DFT results

Crystal, Symmetry, Theory, Remark, Result
monoclinic GeH2At2, C2/m, r2SCAN+rVV10 shifted to the HSE06 gap, -, n(0) 2.69; high-frequency dielectric constant 7.26; refractive index at 589 nm 3.11; long-wavelength birefringence 0.242; optical birefringence at 589 nm 0.444; lowest photon energy with direct absorption coefficient α_dir ≥ 1 μm⁻¹ 2.55 eV
trigonal SrMg2P2, P-3m1, r2SCAN+rVV10, -, elastic shear modulus 46 GPa; Young's modulus of elasticity 109 GPa
trigonal KZnInCl6, P312, r2SCAN, without LO-TO splitting, highest optical phonon frequency at Γ 280 cm-1
triclinic LiBaF4, P-1, r2SCAN, -, hole effective mass at 22° from [10−1] 12 mₑ; hole effective mass mh* at 14° from the b* axis 16 mₑ; hole effective mass at 6° from [101] 22 mₑ